At the r2SCAN+rVV10 level, AuBiSb (#198) shows a mean Bader basin volume (Au) of 24.5 Å³, a mean Bader basin volume (Bi) of 27.8 Å³ and a mean Bader basin volume (Sb) of 26.8 Å³.

At the r2SCAN+rVV10 level, At₃Cs₂K (#164) shows a mean Bader basin volume (Cs) of 42.8 Å³, a mean Bader basin volume (K) of 24.3 Å³ and a mean Bader basin volume (At) of 70.3 Å³.

At the r²SCAN level, Pt₁₂Sc₃V (#123) shows a mean Bader basin volume (Sc) of 9.1 Å³, a mean Bader basin volume (V) of 9.2 Å³ and a mean Bader basin volume (Pt) of 17.6 Å³.

According to r2SCAN+U, Cu₃Mn₃O₈ (#96) has a mean Bader basin volume (Cu) of 11.2 Å³, a mean Bader basin volume (Mn) of 6.8 Å³ and a mean Bader basin volume (O) of 11.1 Å³.